1. barite (barium sulfate): MACE-MPA-0 (a learned potential that was trained on PBE), at its own relaxed structure and not DFT's unit cell volume (24 atoms) 365.5 Å³
2. LiSrN in P42/mmc, no. 131: r²SCAN cell volume 107.9 Å³, number of atoms in the cell 6